Simulation summary

Calculations on PbAu₂O₅ (#1) with r2SCAN+rVV10 yield a formation energy of -0.49 eV atom⁻¹.

Calculations on SrPbS2 (P4/mmm) with r2SCAN+rVV10 yield a formation energy of -1.59 eV atom⁻¹.